First-principles data

Task: estimate the DFT (r2SCAN) result for LiSbSeS in Cc, #9.
Answer: Li-site V<sub>zz</sub> 0.05 ×10²¹ V/m², Li quadrupolar asymmetry parameter η<sub>Q</sub> 0.33, absolute value of eQV_zz/h at the lithium nucleus 0.049 MHz, highest zero-field quadrupole resonance frequency of the Li nuclei 0.025 MHz, Sb-site V<sub>zz</sub> -23.6 ×10²¹ V/m² and Sb quadrupolar asymmetry parameter η<sub>Q</sub> 0.13

Task: estimate the DFT (r2SCAN) result for NaSb(CO3)(SO4) in P21.
Answer: Na-site V<sub>zz</sub> 0.59 ×10²¹ V/m², Na quadrupolar asymmetry parameter η<sub>Q</sub> 0.66, absolute value of eQV_zz/h at the sodium nucleus 1.49 MHz, highest zero-field quadrupole resonance frequency of the Na nuclei 0.799 MHz, Sb-site V<sub>zz</sub> -40.8 ×10²¹ V/m² and Sb quadrupolar asymmetry parameter η<sub>Q</sub> 0.36

Q: What does DFT (r2SCAN) give for TlCs<sub>4</sub>F<sub>5</sub> in I4, #79?
A: The Cs-site V<sub>zz</sub> is -3.91 ×10²¹ V/m², the Cs quadrupolar asymmetry parameter η<sub>Q</sub> is 0.72, the absolute value of eQV_zz/h at the cesium nucleus is 0.324 MHz, the highest zero-field quadrupole resonance frequency of the Cs nuclei is 0.066 MHz, the Tl-site V<sub>zz</sub> is -16.2 ×10²¹ V/m² and the Tl quadrupolar asymmetry parameter η<sub>Q</sub> is 0.00.

Task: estimate the r2SCAN+rVV10 result for GaSi<sub>2</sub>Te<sub>6</sub> in C2/c, #15.
Answer: Ga-site V<sub>zz</sub> -3.34 ×10²¹ V/m², Ga quadrupolar asymmetry parameter η<sub>Q</sub> 0.17, absolute value of eQV_zz/h at the gallium nucleus 13.8 MHz, highest zero-field quadrupole resonance frequency of the Ga nuclei 6.93 MHz, Si-site V<sub>zz</sub> 0.86 ×10²¹ V/m² and Si quadrupolar asymmetry parameter η<sub>Q</sub> 0.66

Task: estimate the r2SCAN+rVV10 result for La<sub>4</sub>KTe<sub>5</sub> in Immm, #71.
Answer: K-site V<sub>zz</sub> -1.12 ×10²¹ V/m², K quadrupolar asymmetry parameter η<sub>Q</sub> 0.33, absolute value of eQV_zz/h at the potassium nucleus 1.64 MHz and highest zero-field quadrupole resonance frequency of the K nuclei 0.833 MHz

Task: estimate the DFT (r2SCAN) result for LaNiPdGa in P-3m1.
Answer: La-site V<sub>zz</sub> -8.05 ×10²¹ V/m², La quadrupolar asymmetry parameter η<sub>Q</sub> 0.00, absolute value of eQV_zz/h at the lanthanum nucleus 40.1 MHz, highest zero-field quadrupole resonance frequency of the La nuclei 8.59 MHz, Ni-site V<sub>zz</sub> 6.61 ×10²¹ V/m² and Ni quadrupolar asymmetry parameter η<sub>Q</sub> 0.00

Task: estimate the r2SCAN+rVV10 result for C<sub>10</sub>H<sub>12</sub>CoN<sub>6</sub>O<sub>6</sub> in C2/c, #15.
Answer: Co-site V<sub>zz</sub> -14.3 ×10²¹ V/m², Co quadrupolar asymmetry parameter η<sub>Q</sub> 0.59, absolute value of eQV_zz/h at the cobalt nucleus 146 MHz and highest zero-field quadrupole resonance frequency of the Co nuclei 30.1 MHz

Task: estimate the DFT (r2SCAN) result for InCe<sub>2</sub>Ge<sub>2</sub> in P4/mbm, #127.
Answer: In-site V<sub>zz</sub> -10.2 ×10²¹ V/m², In quadrupolar asymmetry parameter η<sub>Q</sub> 0.00, absolute value of eQV_zz/h at the indium nucleus 190 MHz, highest zero-field quadrupole resonance frequency of the In nuclei 31.7 MHz, Ge-site V<sub>zz</sub> -11.5 ×10²¹ V/m² and Ge quadrupolar asymmetry parameter η<sub>Q</sub> 0.05